Cd3Zn2Se2Te3 (R3m)
functional: DFT (LDA)
unit cell volume (hexagonal axes): 859.6 Å³
number of atoms in the cell: 30

Ca3N (P63/mcm)
functional: DFT (r2SCAN)
volume of the unit cell: 235.8 Å³
number of formula units Z: 2

InP (P-6m2)
functional: PBE+D3(BJ)
volume of the conventional unit cell: 42.54 Å³
number of atoms in the cell: 2

MgCu2Sn (P4/mmm)
functional: MS1
volume of the conventional unit cell (Z = 1): 63.97 Å³